1. AgPdSe4 [P2/m]: r2SCAN meta-GGA E_hull 52 meV/atom, atomization energy per atom 3.00 eV atom⁻¹, electronic DOS g(EF) 0.43 per eV per atom, band value of the electronic specific heat coefficient 6.12 mJ/(mol K²), calculated density 6.59 g/cm3
2. WPu3Na4N8 [C2/m]: r2SCAN meta-GGA E_hull 53 meV/atom, atomization energy per atom 4.64 eV atom⁻¹, electronic DOS g(EF) 0.13 per eV per atom, band value of the electronic specific heat coefficient 4.8 mJ/(mol K²), calculated density 8.46 g/cm3, ΔEf with SOC -0.916 eV atom⁻¹
3. HfTiAl6 [P4/mmm]: r2SCAN meta-GGA E_hull 34 meV/atom, atomization energy per atom 4.48 eV atom⁻¹, electronic DOS g(EF) 0.47 per eV per atom, band value of the electronic specific heat coefficient 8.80 mJ/(mol K²), calculated density 5.00 g/cm3, ΔEf with SOC -0.405 eV atom⁻¹
4. Al5AuPtLa [Imm2]: r2SCAN meta-GGA E_hull 50 meV/atom, atomization energy per atom 4.65 eV atom⁻¹, electronic DOS g(EF) 0.28 per eV per atom, band value of the electronic specific heat coefficient 5.36 mJ/(mol K²), calculated density 7.30 g/cm3, ΔEf with SOC -0.782 eV atom⁻¹
5. SnPt2Ba [Pnma]: r2SCAN meta-GGA E_hull 26 meV/atom, atomization energy per atom 5.01 eV atom⁻¹, electronic DOS g(EF) 0.51 per eV per atom, band value of the electronic specific heat coefficient 4.84 mJ/(mol K²), calculated density 10.71 g/cm3, ΔEf with SOC -0.795 eV atom⁻¹
6. SnTe2 [P-3m1]: r2SCAN+rVV10 E_hull 50 meV/atom, atomization energy per atom 2.97 eV atom⁻¹, electronic DOS g(EF) 0.32 per eV per atom, band value of the electronic specific heat coefficient 2.25 mJ/(mol K²), calculated density 6.42 g/cm3, ΔEf with SOC -0.149 eV atom⁻¹
7. FeHfGe [P4/nmm]: r2SCAN meta-GGA E_hull 12 meV/atom, atomization energy per atom 5.51 eV atom⁻¹, electronic DOS g(EF) 0.53 per eV per atom, band value of the electronic specific heat coefficient 3.72 mJ/(mol K²), calculated density 10.66 g/cm3, ΔEf with SOC -0.546 eV atom⁻¹
8. Al2Cu2Sr [P4/nmm]: r2SCAN meta-GGA E_hull 83 meV/atom, atomization energy per atom 3.58 eV atom⁻¹, electronic DOS g(EF) 0.49 per eV per atom, band value of the electronic specific heat coefficient 5.80 mJ/(mol K²), calculated density 4.64 g/cm3
9. Sc4PTe3 [Cmmm]: r2SCAN meta-GGA E_hull 44 meV/atom, atomization energy per atom 4.72 eV atom⁻¹, electronic DOS g(EF) 0.49 per eV per atom, band value of the electronic specific heat coefficient 9.28 mJ/(mol K²), calculated density 5.17 g/cm3, ΔEf with SOC -1.427 eV atom⁻¹
10. Pd4LaSi2 [P42/mnm]: r2SCAN meta-GGA E_hull 49 meV/atom, atomization energy per atom 5.06 eV atom⁻¹, electronic DOS g(EF) 0.50 per eV per atom, band value of the electronic specific heat coefficient 8.26 mJ/(mol K²), calculated density 8.65 g/cm3
11. Ir4Ni2Fe3 [C2/m]: r2SCAN meta-GGA E_hull 102 meV/atom, atomization energy per atom 5.80 eV atom⁻¹, electronic DOS g(EF) 0.84 per eV per atom, band value of the electronic specific heat coefficient 17.82 mJ/(mol K²), calculated density 15.14 g/cm3, ΔEf with SOC -0.051 eV atom⁻¹
12. SrTi8S16 [P-3m1]: r2SCAN+rVV10 E_hull 0.0 meV/atom, atomization energy per atom 5.25 eV atom⁻¹, electronic DOS g(EF) 0.43 per eV per atom, band value of the electronic specific heat coefficient 25.2 mJ/(mol K²), calculated density 3.12 g/cm3
13. Nb2GeB [P63/mmc]: r2SCAN meta-GGA E_hull 101 meV/atom, atomization energy per atom 6.31 eV atom⁻¹, electronic DOS g(EF) 0.48 per eV per atom, band value of the electronic specific heat coefficient 4.56 mJ/(mol K²), calculated density 7.50 g/cm3
14. Zr2MnS4 [C2/m]: r2SCAN meta-GGA E_hull 30 meV/atom, atomization energy per atom 5.40 eV atom⁻¹, electronic DOS g(EF) 0.29 per eV per atom, band value of the electronic specific heat coefficient 4.83 mJ/(mol K²), calculated density 4.41 g/cm3
15. Y2RuGa4Ge2 [I4/mmm]: r2SCAN meta-GGA E_hull 13 meV/atom, atomization energy per atom 4.37 eV atom⁻¹, electronic DOS g(EF) 0.38 per eV per atom, band value of the electronic specific heat coefficient 8.01 mJ/(mol K²), calculated density 6.69 g/cm3
16. B2 WMo [Pm-3m]: r2SCAN meta-GGA E_hull 0.0 meV/atom, atomization energy per atom 6.81 eV atom⁻¹, electronic DOS g(EF) 0.45 per eV per atom, band value of the electronic specific heat coefficient 2.14 mJ/(mol K²), calculated density 14.74 g/cm3, ΔEf with SOC 0.000 eV atom⁻¹
17. V4CP2N [P-3m1]: r2SCAN meta-GGA E_hull 78 meV/atom, atomization energy per atom 5.61 eV atom⁻¹, electronic DOS g(EF) 0.56 per eV per atom, band value of the electronic specific heat coefficient 10.56 mJ/(mol K²), calculated density 5.52 g/cm3
18. InPd6Pa [P4/mmm]: r2SCAN meta-GGA E_hull 0.0 meV/atom, atomization energy per atom 4.89 eV atom⁻¹, electronic DOS g(EF) 0.14 per eV per atom, band value of the electronic specific heat coefficient 2.72 mJ/(mol K²), calculated density 12.22 g/cm3, ΔEf with SOC -0.734 eV atom⁻¹
19. Tl5Br6 [C2/m]: r2SCAN+rVV10 E_hull 75 meV/atom, atomization energy per atom 2.70 eV atom⁻¹, electronic DOS g(EF) 0.23 per eV per atom, band value of the electronic specific heat coefficient 6.1 mJ/(mol K²), calculated density 6.30 g/cm3, ΔEf with SOC -0.750 eV atom⁻¹
20. Cu2Pd5Th [I4/mmm]: r2SCAN meta-GGA E_hull 0.0 meV/atom, atomization energy per atom 4.84 eV atom⁻¹, electronic DOS g(EF) 0.22 per eV per atom, band value of the electronic specific heat coefficient 4.08 mJ/(mol K²), calculated density 11.72 g/cm3, ΔEf with SOC -0.567 eV atom⁻¹
21. NbLa2O5 [Pnma]: r2SCAN meta-GGA E_hull 91 meV/atom, atomization energy per atom 6.94 eV atom⁻¹, electronic DOS g(EF) 0.17 per eV per atom, band value of the electronic specific heat coefficient 3.12 mJ/(mol K²), calculated density 5.86 g/cm3
22. VMo2Cr [Fm-3m]: r2SCAN meta-GGA E_hull 112 meV/atom, atomization energy per atom 4.84 eV atom⁻¹, electronic DOS g(EF) 0.55 per eV per atom, band value of the electronic specific heat coefficient 5.16 mJ/(mol K²), calculated density 8.81 g/cm3
23. InZnSr2 [P4/mmm]: r2SCAN meta-GGA E_hull 41 meV/atom, atomization energy per atom 2.22 eV atom⁻¹, electronic DOS g(EF) 0.63 per eV per atom, band value of the electronic specific heat coefficient 5.92 mJ/(mol K²), calculated density 4.70 g/cm3
24. SnNiS [P213]: r2SCAN meta-GGA E_hull 0.0 meV/atom, atomization energy per atom 4.04 eV atom⁻¹, electronic DOS g(EF) 0.10 per eV per atom, band value of the electronic specific heat coefficient 0.72 mJ/(mol K²), calculated density 6.83 g/cm3, ΔEf with SOC -0.418 eV atom⁻¹
25. AgMgSc2 [P4/mmm]: r2SCAN meta-GGA E_hull 19 meV/atom, atomization energy per atom 3.30 eV atom⁻¹, electronic DOS g(EF) 0.42 per eV per atom, band value of the electronic specific heat coefficient 3.96 mJ/(mol K²), calculated density 4.36 g/cm3
26. Fe2SrSi2 [Fddd]: r2SCAN meta-GGA E_hull 149 meV/atom, atomization energy per atom 4.30 eV atom⁻¹, electronic DOS g(EF) 0.45 per eV per atom, band value of the electronic specific heat coefficient 5.30 mJ/(mol K²), calculated density 4.71 g/cm3
27. Au4Ag2Ba [I4/mmm]: r2SCAN meta-GGA E_hull 34 meV/atom, atomization energy per atom 3.44 eV atom⁻¹, electronic DOS g(EF) 0.35 per eV per atom, band value of the electronic specific heat coefficient 5.74 mJ/(mol K²), calculated density 12.74 g/cm3, ΔEf with SOC -0.354 eV atom⁻¹
28. Ni4GdSi [Cmmm]: r2SCAN meta-GGA E_hull 0.0 meV/atom, atomization energy per atom 5.11 eV atom⁻¹, electronic DOS g(EF) 0.60 per eV per atom, band value of the electronic specific heat coefficient 8.52 mJ/(mol K²), calculated density 8.66 g/cm3
29. W5V6Ta [Immm]: r2SCAN meta-GGA E_hull 54 meV/atom, atomization energy per atom 6.38 eV atom⁻¹, electronic DOS g(EF) 0.98 per eV per atom, band value of the electronic specific heat coefficient 27.7 mJ/(mol K²), calculated density 13.32 g/cm3, ΔEf with SOC -0.050 eV atom⁻¹
30. Au4InSn5 [Immm]: r2SCAN meta-GGA E_hull 57 meV/atom, atomization energy per atom 3.33 eV atom⁻¹, electronic DOS g(EF) 0.36 per eV per atom, band value of the electronic specific heat coefficient 8.5 mJ/(mol K²), calculated density 9.72 g/cm3, ΔEf with SOC -0.100 eV atom⁻¹
31. Ga3NiBa4 [Pmm2]: r2SCAN meta-GGA E_hull 62 meV/atom, atomization energy per atom 2.99 eV atom⁻¹, electronic DOS g(EF) 0.73 per eV per atom, band value of the electronic specific heat coefficient 13.76 mJ/(mol K²), calculated density 5.14 g/cm3
32. Pt4MoTi5 [P4/mmm]: r2SCAN meta-GGA E_hull 97 meV/atom, atomization energy per atom 5.96 eV atom⁻¹, electronic DOS g(EF) 0.99 per eV per atom, band value of the electronic specific heat coefficient 23.2 mJ/(mol K²), calculated density 11.8 g/cm3, ΔEf with SOC -0.778 eV atom⁻¹